Computed values

- B2 SmTl: r2SCAN meta-GGA cell volume V (2 atoms) 56.64 Å³
- HfZrGa (Ima2, no. 46): PET-OMAD-S (machine-learned potential) unit-cell volume (12 atoms) 233.1 Å³
- MgZn3Se4 (Cc): PET-OMAD-S (machine-learned potential) cell volume 745.4 Å³, number of atoms in the cell 32, volume per atom 23.29 Å³
- HfZrNi2 (Amm2, no. 38): DFT (PBEsol) volume of the unit cell (8 atoms) 127.4 Å³
- GeO2 (Ima2, no. 46): PET-OMAD-S+D3(BJ) (machine-learned potential) volume of the unit cell 444.1 Å³, number of formula units Z 8
- NbWAsP (Imm2, no. 44): HSE06 hybrid DFT cell volume (8 atoms) 125.8 Å³
- In2Al2PSb3 (Pmm2): DFT (PBEsol) unit-cell volume 234.3 Å³, number of atoms in the cell 8
- Mn3Co8Si5 (Pm-3m, no. 221): r2SCAN meta-GGA volume of the conventional unit cell (Z = 1) 173.0 Å³, volume per atom 10.81 Å³
- As2Se5 (Fdd2, no. 43): r2SCAN+rVV10 cell volume V 1714 Å³, number of atoms in the cell 56, volume per atom 30.61 Å³
- Mn3Al5N8 (P3m1): r2SCAN meta-GGA conventional cell volume (16 atoms) 173.6 Å³, volume per atom 10.85 Å³
- La3NOS2 (C2/m, no. 12): DFT (PBEsol) volume of the conventional unit cell (Z = 4) 623.6 Å³, volume per atom 22.27 Å³
- CuSnBi (F-43m, no. 216): r2SCAN meta-GGA cell volume V (12 atoms) 291.6 Å³
- W3Mo2 (Fmmm, no. 69): DFT (PBEsol) cell volume V 310.6 Å³, number of formula units Z 4
- AuGaSn (F-43m, no. 216): r2SCAN meta-GGA conventional cell volume 265.0 Å³, number of atoms in the cell 12
- NbO (Pm-3m, no. 221): DFT (PBE) cell volume V 75.90 Å³, number of formula units Z 3
- PbSn2CdTe4 (Pmmm, no. 47): DFT (PBEsol) cell volume V (8 atoms) 244.8 Å³
- Sc3Co2Ga (P4/mmm, no. 123): r2SCAN meta-GGA cell volume 100.8 Å³, number of atoms in the cell 6
- BaBi2Al2O7 (R32, no. 155): r2SCAN meta-GGA conventional cell volume (hexagonal axes) 638.1 Å³, number of formula units Z 3
- Hf2ZrSiO8 (P-42m, no. 111): PET-OMat-S (machine-learned potential) unit cell volume (Z = 1) 127.5 Å³
- BaZn2AlSi (Fmm2, no. 42): PET-OMat-S (machine-learned potential) volume of the unit cell (20 atoms) 439.3 Å³
- Zn2SeS (Pmn2_1, no. 31): Stillinger-Weber (force field) unit cell volume 171.3 Å³, number of formula units Z 2
- Hg4Zn3Se2S5 (C2, no. 5): r2SCAN meta-GGA unit-cell volume (28 atoms) 667.5 Å³
- AgCd5 (I4/mcm, no. 140): HSEsol cell volume (Z = 4) 511.4 Å³
- BaSrNb2O6 (Fm-3m, no. 225): AM05 unit cell volume 535.2 Å³, number of atoms in the cell 40